Compound; Space group; Case; Method; Remark; Result; experiment
tetragonal Os2LaSi2; I4/mmm; -; r²SCAN; -; "average Bader volume per La atom 20.0 Å^3; average Bader volume per Os atom 21.8 Å^3; average Bader volume per Si atom 13.1 Å^3"; -
orthorhombic VGaNa2F8; Cmmm; -; r2SCAN+U; -; mean atomic volume 13 Å³/atom; -
CuAu-ordered In0.5Al0.5As; P-4m2; T = 600 K; r2SCAN+rVV10; -; "third-order anharmonic force in classically sampled thermal configurations as a percent of the harmonic force 24; 100 × τ_4ph⁻¹/τ_total⁻¹ for heat-carrying modes 23; tunnelling contribution as a percentage of thermal conductivity 1"; -
CoCu2Al4; Cm; -; LDA; -; calculated electronic band gap 0.0 eV; -
rhombohedral Zr4GdLa3O14; R-3m; -; r²SCAN; -; "in-plane (ab) hole effective mass 2.0 m₀; hole eff. mass (c direction) 2.5 m₀"; -
tetragonal Sn3CuPt4La2; P-4m2; -; r²SCAN; -; "Re ε_r at 633 nm wavelength 0.76; imaginary part of the dielectric function at 633 nm 14"; -
orthorhombic SnNbTi2; Ama2; -; MACE-MPA-0 (machine-learned potential); -; "G_Hill 47.89 GPa; Young's modulus (Voigt–Reuss–Hill average) 126.9 GPa; VRH Poisson's ratio 0.325; longitudinal wave speed c_L in a polycrystal 5.128 km/s; aggregate shear-wave velocity V_S 2.612 km/s; Debye temperature (elastic) 331.4 K"; -
cubic AuCaBaSb; F-43m; -; r2SCAN and r2SCAN+rVV10; signs depend on the cell's orientation; r41^ion 1.10 pm/V; -
rhombohedral barium metastannate; R-3; -; r2SCAN shifted to the HSE06 gap; -; "long-wavelength refractive index 1.89; optical permittivity ε_opt 3.58; refractive index at 589 nm 1.92; Δn(λ → ∞) 0.022; refractive-index anisotropy at 589 nm 0.023; ν_d 38"; BaSnO3 (Pm-3m): refractive index = 2.35 (single crystal, at 355 nm, melt-grown, ellipsometry), electronic permittivity = 3.3 (single crystal, 298 K, flux-grown)
tetragonal AlZn2Ni4Ge; P4/mmm; -; GGA-PBEsol; -; B_0 176 GPa; -
trigonal PtSe2(0001)/orthorhombic CsS(010); -; -; r2SCAN+rVV10; -; "shortest interatomic distance across the interface 3.09 Å; potential step due to the interface dipole 1.36 eV"; -
NbMoS4; Pm; (001) surface; rev-vdW-DF2; -; surface energy γ 0.2 J/m^2; -
tetragonal indium monobismuthide; P4/nmm; -; r2SCAN+rVV10; -; "a-axis CTE at room temperature 25.0 ppm/K; linear thermal expansion coefficient α_b at room temperature 25.0 ppm/K; α_c(300 K) -11.2 ppm/K"; linear thermal expansion coefficient = 61 10⁻⁶/K (B10 tetragonal, in the basal plane, 293 K), linear thermal expansion coefficient = -85 10⁻⁶/K (B10 tetragonal, along c, 298 K)
tetragonal Cu3RhY2Ge4; P-4m2; -; r²SCAN; -; "Re ε_r at 633 nm wavelength -2.9; imaginary part of the dielectric function at 633 nm 16"; -
AuSr/a-HfO2; -; -; r2SCAN with HSE06 band edges; "a learned potential made the glass; doubtful"; φ_Bp 4.52 eV; -
Rb3CrV2O8; P-3m1; -; HSE06; -; maximum absolute local magnetic moment on Cr (atomic-sphere integration) 2.44 μB; -
rhombohedral Al3GaBP5; R3m; using the GaAl3BAs5 cell parameters; GGA-PBEsol; -; lowest optical phonon frequency at Γ (imaginary shown as negative) 67.93 cm-1; -
C4H6N3NaO6; P21/c; -; HSE06; -; "calculated lowest direct bandgap 5.16 eV; calculated band gap with SOC 5.16 eV"; -
(110)-oriented tetragonal CoCs3Cl5 surface; I4/mcm; half a layer of Cs2Cl2 termination above Cs, from the bulk band edges; r2SCAN+U+rVV10; -; surface ionization potential (IP) 6.3 eV; -
(001)-oriented monoclinic Bi5PS6 surface; C2/m; -; r²SCAN; perhaps lowered by a distortion; surface energy γ 0.3 J/m^2; -
Ag3HfF7; Cm; Ag vacancy, site 4b at 0.01 0.21 0.6; r2SCAN with HSE06 band edges; further charges may be stable; "transition level ε(0/1-) measured from the VBM 1.97 eV; transition level ε(0/1-) measured down from the CBM 1.53 eV"; -
triclinic FeZn2TeO6; P1; -; r2SCAN+U; -; "E_hull 61 meV per atom; ρ_calc 6.24 g/cm^3; E_form (SOC) -1.492 eV/atom"; -
cubic Ge(110)/spinel ZnCr2O4(110), fit 2; -; -; r2SCAN+rVV10; -; "W_sep 1.49 J/m^2; shortest interatomic distance across the interface 1.85 Å; potential step due to the interface dipole -0.00492 eV"; -
monoclinic Ga2SrAs2; P2/m; O at the As position, 2n position, fractional coordinates 0.26, 0.5, 0.53, growth limit with the lowest E_form for this defect; r2SCAN with HSE06 band edges; further charges may be stable; formation energy with the Fermi level at midgap 2.12 eV; -